Computed values

tetragonal Si₄C₃Ge (I-42m, No. 121), +1.6% uniaxial strain along [001], other dimensions held / TASK / calculated band gap 0.49 eV
rhombohedral Ba₃NiO₄ (R-3c, No. 167) / DFT-HSE06 / calculated band gap 3.54 eV
orthorhombic MgTiHgGa (Pmmm, No. 47) / HSE12 / calculated band gap 0.00 eV
tetragonal Au₆InSb (I4/mmm, No. 139) / DFT-HSE06 / calculated band gap 0.00 eV